DFT-PBEsol predicts that Rh4Zn3Sn (I4/mmm) has a unit cell volume of 222.6 Å³ and a number of atoms in the cell of 16.
r2SCAN-L predicts that BaMgCu2Al2 (P-3m1, no. 164) has a unit cell volume (6 atoms) of 128.4 Å³ and a volume per atom of 21.40 Å³.
AM05 gives CaNiF6 (R-3) a unit cell volume (hexagonal axes) of 324.2 Å³, a number of atoms in the cell of 24 and a volume per atom of 13.51 Å³.
PET-MAD-S 1.6 (machine-learned potential) gives MgCd2STe2 (P3m1, no. 156) a unit cell volume of 185.4 Å³ and a number of atoms in the cell of 6.
r2SCAN+U predicts that Y24Cu7CoO48 (P-1, no. 2) has a unit cell volume (Z = 1) of 1030 Å³ and a volume per atom of 12.88 Å³.
SevenNet-l3i5 (machine-learned potential) predicts that β-thulium disilicate (remark: not the ground state) has a unit cell volume of 284.5 Å³ and a number of formula units Z of 2.
DFT (r2SCAN) predicts that CuBiS2 (I-42d, no. 122) has a unit cell volume (16 atoms) of 387.0 Å³.
r2SCAN+rVV10 predicts that Al5AsP4 (Cmc21) has a unit cell volume (40 atoms) of 835.2 Å³ and a volume per atom of 20.88 Å³.
PET-MAD-S 1.6 (machine-learned potential) predicts that TaGe (P6_3/mmc, no. 194) has a unit cell volume of 86.37 Å³ and a number of atoms in the cell of 4.
DFT (r2SCAN) gives SrGe(PO4)2 (C2/m, no. 12) a unit cell volume (24 atoms) of 292.8 Å³.
DFT-PBEsol predicts that LuScNb2Si2 (Pmma, no. 51) has a unit cell volume of 223.7 Å³ and a number of formula units Z of 2.
MACE-MPA-0 (machine-learned potential) gives La2PdCoSi4 (Amm2, no. 38) a unit cell volume of 301.7 Å³ and a number of atoms in the cell of 16.
AM05 predicts that LiRh2Si (Fm-3m, no. 225) has a unit cell volume (Z = 4) of 186.8 Å³.
DFT-PBE predicts that Pb3Si (R3m, no. 160) has a unit cell volume (hexagonal axes, 12 atoms) of 446.4 Å³ and a volume per atom of 37.20 Å³.
DFT (r2SCAN) predicts that TaPt3 (P2_1/m, no. 11) has a unit cell volume (Z = 4) of 249.4 Å³.
r2SCAN+U gives Nd2Cr3O12 (Pba2, no. 32) a unit cell volume of 1102 Å³, a number of atoms in the cell of 68 and a volume per atom of 16.20 Å³.
DFT (r2SCAN) gives Li2PdF (R-3m, no. 166) a unit cell volume (hexagonal axes, Z = 3) of 131.0 Å³.
CHGNet 0.3.0 (machine-learned potential) gives Sn2GeTe3 (C2/c) a unit cell volume of 750.8 Å³ and a number of formula units Z of 4.
rev-vdW-DF2 gives Sn4C3Ge (P3m1) a unit cell volume of 151.8 Å³, a number of atoms in the cell of 8 and a volume per atom of 18.98 Å³.
rMS-RPBEl predicts that CsRb2MnO4 (I-42m, no. 121) has a unit cell volume of 379.6 Å³ and a number of formula units Z of 2.
DFT (r2SCAN) predicts that Fe2Co3PtNi2 (Cmmm, no. 65) has a unit cell volume of 186.7 Å³ and a number of atoms in the cell of 16.
PET-OMat-S (machine-learned potential) predicts that MgCd3O4 (P3m1) has a unit cell volume of 126.9 Å³ and a number of formula units Z of 1.
PET-OMat-S (machine-learned potential) predicts that RhNiPd4 (Amm2, no. 38) has a unit cell volume of 174.1 Å³ and a number of formula units Z of 2.
PET-MAD-S 1.6 (machine-learned potential) predicts that Al2GaN3 (Pm, no. 6) has a unit cell volume (Z = 2) of 129.0 Å³.
PET-MAD-S 1.6 (machine-learned potential) predicts that SnSi2CGe2 (Cm) has a unit cell volume of 224.7 Å³ and a number of atoms in the cell of 12.
PET-OMat-S+D3(BJ) (machine-learned potential) predicts that Cs4Au2AsP (Amm2) has a unit cell volume of 561.9 Å³ and a number of formula units Z of 2.
PET-OMAD-S (machine-learned potential) gives WTa4C5 (R3m, no. 160) (remark: doubtful: it relaxed to a cell whose proportions differ from the given one's by over 8%) a unit cell volume (hexagonal axes, Z = 3) of 378.7 Å³.
DFT (LDA) predicts that CaMgS2O8 (P-3m1) has a unit cell volume of 142.1 Å³ and a number of formula units Z of 1.
r2SCAN+rVV10 predicts that Pb4Te2Br3Cl (Cm, no. 8) has a unit cell volume of 683.4 Å³ and a number of atoms in the cell of 20.
PET-OMat-S (machine-learned potential) gives bismuth oxyselenide (Bi2O2Se) (I4/mmm, no. 139) a unit cell volume of 190.6 Å³, a number of formula units Z of 2 and a volume per atom of 19.06 Å³.
optB88-vdW gives cubic PbHfO3 (Pm-3m) a unit cell volume (Z = 1) of 70.73 Å³.
hybrid DFT (HSE06) gives Cs2AcLaSe4 (P2/m, no. 10) a unit cell volume (8 atoms) of 301.0 Å³.